r2SCAN predicts that MgScTi3V3N8 (R-3m) has a magnetization M of 0.00 μB/atom.

r2SCAN predicts that Bi2ZnB2O7 (Pba2) has a hydrostatic pressure coefficient of the energy gap of -8.2 meV/GPa, a calculated V(dE_g/dV) of 0.84 eV, a calculated slope of the minimum direct gap vs. ln(V/V_0) of 0.11 eV and a B of 102 GPa.

r2SCAN predicts that La7Co2In3 (Cmmm) has a R(450 nm) of 54 %, a R(550 nm) of 54 %, a R(633 nm) of 54 % and a R(650 nm) of 55 %.

PBEsol predicts that Ba2CoNiN2 (Pmmm) has a heat of formation of -0.48 eV/atom.

r2SCAN predicts that Y4As3Se (I4/mmm) has an incompressibility of 83 GPa.

strained cells' levels (r2SCAN, without spin-orbit coupling) predicts that h-GaTe has a hole deformation potential Ξ_h of 3.2 eV.

HSE06 predicts that Ca6VN5 (P6_3/mcm) has a calculated band gap of 2.06 eV.

r2SCAN predicts that LaRhIn3 (Pnma) has a N(E_F) of 0.52 per eV per atom.

r2SCAN predicts that Ca2FePt4Ge3 (P-4m2) has a N(E_F) with SOC of 0.59 per eV per atom.

PET-OMat-S (machine-learned potential) predicts that Au2CdGeS4 (Pmn2_1) has an incompressibility of 12 GPa.

r2SCAN gives the (10-14) surface of MgSnF6 (R-3) (outermost layer a half-occupied layer of F, subsurface a half-occupied layer of F and MgSnF2, from the bulk band edges) a VBM depth below vacuum of 11.42 eV.

r2SCAN predicts that Fe8PdGa7Te8O48 (C2) (remark: the magnetic order is undecided) has a maximum local magnetic moment of 3.99 Bohr magnetons, a J_s of 0.02 T and a FM stabilisation energy against the most favourable competing order of -14 meV per magnetic atom.

r2SCAN gives CrFe2Pt (P4/mmm) an unscreened intraband plasma energy of 4.30 eV, a lowest principal unscreened plasma frequency of 4.14 eV, a lowest plasmon energy of 11.01 eV, a solar absorptance of an opaque sample of 39 %, a visible light transmittance of a 10 nm film of 10 % and a hyperbolic bandwidth of 0.00 eV.

r2SCAN+rVV10 gives amorphous In0.61Si0.2Mg0.19Ox (remark: a learned potential made the glass) a k_min(300 K) in the Cahill-Pohl model of 0.94 W m⁻¹ K⁻¹, a κ_min (Cahill-Pohl, high-T limit) of 1.1 W m⁻¹ K⁻¹, a v_L of 5.13 km s⁻¹ and a v_T of 2.63 km s⁻¹.

HSE06 predicts that the (110) surface of Ag2Al2TeSe3 (C2) (outermost layer Ag, subsurface Se, from the bulk band edges) has a VBM depth below vacuum of 6.06 eV.

r2SCAN+rVV10 predicts that ScCr3As3 (P4/nmm) (remark: the magnetic order is undecided) has a magnetization M of 0.00 μB/atom.

r2SCAN predicts that Cd2Se3S (P2_1) has a heat of formation of -0.46 eV/atom.

r2SCAN gives NaEuFeH6 (F-43m) a per-atom electron population of the occupied Eu(5d) states of 1.6, a normalized first moment of the occupied Eu 5d projected density of states about the VBM of -3.78 eV, a per-atom electron population of the occupied Eu(4f) states of 6.7, a normalized first moment of the occupied Eu 4f projected density of states about the VBM of -0.19 eV, a per-atom electron population of the occupied Fe(3d) states of 6.9 and a normalized first moment of the occupied Fe 3d projected density of states about the VBM of -1.93 eV.

r2SCAN gives NaLi2YCl6 (R3) an average volume per atom of 23.0 Å^3/atom.

r2SCAN gives Mg4RhZn (I4/mcm) a Rh 4d contribution to N(E_F) in states per eV per Rh atom of 0.48 and a Zn 3d contribution to N(E_F) in states per eV per Zn atom of 0.008.

r2SCAN+rVV10 gives NaDySe2 (R-3m) a principal component of the electric field gradient at the sodium site of -0.095 ×10²¹ V/m², an asymmetry parameter η of the Na EFG tensor of 0.00, an abs(C_Q) for Na of 0.240 MHz, a highest ν_NQR(Na) of 0.120 MHz, a principal component of the electric field gradient at the selenium site of -0.01 ×10²¹ V/m² and an asymmetry parameter η of the Se EFG tensor of 0.00.

r2SCAN predicts that Ba5Ga5Sn (P-6m2) has an average interband contribution to Im(ε) in the 800–2500 nm range of 20.

HSE06 + SOC predicts that CB electrons in BaZn(CO3)2 (R-3) has a maximum S²σ/τ at 300 K of 4.0 ×10¹⁰ W/(m K² s), a maximum S²σ/τ at 600 K of 11 ×10¹⁰ W/(m K² s) and a maximum S²σ/τ at 900 K of 20 ×10¹⁰ W/(m K² s).

r2SCAN predicts that the (110) surface of MgCrO4 (Cmcm) (ending in O over Cr and 2 O) has a surface energy of 0.86 J/m2.

r2SCAN predicts that LuTiSi (P4/nmm) has an ε′(633 nm) of 12 and an imaginary part of the relative permittivity at 633 nm of 17.

LDA predicts that LiVBr4 (P2/m) (parallel spin alignment) has an average volume per atom of 22.5 Å^3/atom.

r2SCAN gives NaPt3B (P6/mmm) an incompressibility of 173 GPa.

LDA predicts that VSnPtS6 (P3m1) has a largest single-site spin moment (m_max) of 1.072 Bohr magnetons.

r2SCAN+rVV10 gives HgGaI (P3m1) a lowest Γ-point phonon frequency excluding acoustic modes (imaginary reported as negative) of 54.80 1/cm.

r2SCAN+rVV10, against HSE06's band edges gives Zr on In's site in InSnF7 (P21) a defect donor level below the conduction band edge of 0.45 eV and a deepest defect transition level, from the nearer of the VBM and CBM of 0.45 eV.

r2SCAN with HSE06 band edges gives a Si-on-Hf substitution in m-HfO2 (remark: further charges may be stable) a charge-state transition level (+/0) referenced to the VBM of 0.98 eV and a charge-state transition level (+/0) under the CBM of 4.71 eV.

r2SCAN gives Hf2V2C3 (C2/m) an abs(C_Q) for V of 8.89 MHz and a highest ν_NQR(V) of 1.87 MHz.